Computed values

Ni<sub>2</sub>AuZn<sub>8</sub> (C2/m) | r2SCAN | occupation n_3d per Ni atom 9.1 | centroid of the occupied Ni 3d PDOS (E<sub>F</sub> = 0) -1.85 eV | occupation n_5d per Au atom 9.8 | centroid of the occupied Au 5d PDOS (E<sub>F</sub> = 0) -5.55 eV | occupation n_3d per Zn atom 10 | centroid of the occupied Zn 3d PDOS (E<sub>F</sub> = 0) -7.85 eV
La3PS2 (Immm) | SevenNet-l3i5 (machine-learned potential) | G<sub>Hill</sub> 34.60 GPa | Young's modulus (Voigt–Reuss–Hill average) 89.55 GPa | Poisson's ratio (Voigt–Reuss–Hill average) 0.294 | longitudinal sound speed in the polycrystalline material 4.685 km s⁻¹ | polycrystalline shear wave velocity 2.531 km s⁻¹ | Debye temperature from elastic constants 283.1 K
ScFeNiSi<sub>2</sub> (I-4m2) | r2SCAN | volume-specific absorption cross-section σ<sub>abs</sub>/V of a small sphere in H₂O (400–700 nm) 18 μm²/μm³ | volume-specific absorption cross-section σ<sub>abs</sub>/V of a small sphere in H₂O (700–1350 nm) 6.9 μm²/μm³
CuInSnSe<sub>4</sub> (Imma) | EV93 | photon energy at which the absorption coefficient reaches 10 μm⁻¹ 1.552 eV | spectral reflectance at 589 nm 30.57 % | refractive index at 589 nm 3.329 | extinction coefficient k at 589 nm 0.663 | refractive index at 193 nm 1.651 | extinction coefficient k at 193 nm 2.141
magnesium chloride (0001) on a cubic hafnium oxide (111) substrate, coincidence cell 2 | r²SCAN+rVV10 | work of separation 0.241 J m⁻² | d<sub>min</sub> (film–substrate) 3.12 Å | interfacial dipole -0.120 eV
ScHf3Co2 (Fd-3m) | r2SCAN | compression modulus 116 GPa
Ag<sub>2</sub>S<sub>3</sub>(010) slab (Fdd2) | r²SCAN+rVV10 | specific surface energy 0.33 J m⁻²
C6H9FO4 (P212121) | r²SCAN+rVV10 | electron effective mass along [001] 8.2 m0 | electron effective mass along the a axis 9.9 m0 | effective electron mass in the b direction 21 m0
CsTc<sub>3</sub>Se<sub>4</sub>Br<sub>2</sub> (P2<sub>1</sub>/c) | r²SCAN+rVV10 | energy above the convex hull 0.0 meV/atom | crystal binding energy relative to isolated atoms 4.39 eV per atom | density 5.49 g/cc
F-43m InP(110) on Pnma Sb2Se3(100) | r²SCAN+rVV10 | work of separation 0.362 J m⁻² | d<sub>min</sub> (film–substrate) 2.84 Å | interfacial dipole 0.753 eV
K<sub>2</sub>Mg<sub>3</sub>GeAs<sub>4</sub> (C222) | r²SCAN+rVV10 | energy separation between the two highest valence bands 0.16 eV
HfCoNiSi<sub>3</sub> (R3m), +0.5% (0001) biaxial strain | r2SCAN | lowest optical phonon frequency at Γ (imaginary shown as negative) 111.0 cm⁻¹